First-principles data

Calculations on O_F in Ba2YC2O6F3 (No. 60) (site 8d at 0.09 0.15 0.58) with r²SCAN with HSE06 band edges yield a zero-phonon line for electron capture in charge state 0 of 5.26 eV, a reorganisation energy λ for electron capture by a centre of charge 0 of 1.45 eV, a mean phonon energy of the q → q − 1 electron-capture transition with q = 0 of 45 meV, a lower bound on the Huang–Rhys factor S for electron capture in charge state 0 of 31.8, a classical CC-diagram barrier to nonradiative electron trapping by a defect of charge 0 of 2.51 eV and an emission peak energy for radiative electron capture in charge state 0 of 3.81 eV.